| Crystal | Symmetry | Functional | Result |
|---|---|---|---|
| GaInP2 | Pmn21 | PBE | unit-cell volume (8 atoms) 188.1 Å³; volume per atom 23.52 Å³ |
| BiLi2SbS4 | Pmma | PET-OMat-S (machine-learned potential) | unit-cell volume 347.6 Å³; number of formula units Z 2 |
| AlCu2BS4 | I-42m | HSE06 | volume of the unit cell 261.0 Å³; number of atoms in the cell 16; volume per atom 16.31 Å³ |
| Sn3P4 | P-43m | HSE06 | cell volume V (7 atoms) 174.7 Å³ |
| BScN2 | P-4m2 | PBE | unit-cell volume 39.42 Å³; number of formula units Z 1 |
| MnW | Pm-3m | r2SCAN | volume of the unit cell (2 atoms) 27.74 Å³ |
| YLa2Ga3 | P4/mmm | HSE06 | cell volume V (Z = 1) 152.4 Å³ |
| Al5N2PSb2 | Imm2 | PBEsol | volume of the unit cell 336.8 Å³; number of formula units Z 2; volume per atom 16.84 Å³ |
| rutile CrO2 | P42/mnm | PBEsol | conventional cell volume 55.86 Å³; number of atoms in the cell 6 |
| NaZn4As3 | R-3m | PET-OMAD-S (machine-learned potential) | volume of the unit cell (hexagonal axes) 476.6 Å³; number of formula units Z 3 |
| PbSi7C8 | F-43m | LDA | unit cell volume 702.8 Å³; number of atoms in the cell 64 |
| PtRhLaGeSi | P4/nmm | r2SCAN | unit cell volume 184.6 Å³; number of atoms in the cell 10 |